Computed values

* orthorhombic V2F7 (Imma): r2SCAN volume of the conventional unit cell (36 atoms) 512.3 Å³
* orthorhombic SiGe (Imm2): GFN1-xTB (tight binding) volume of the conventional unit cell 463.0 Å³, number of formula units Z 10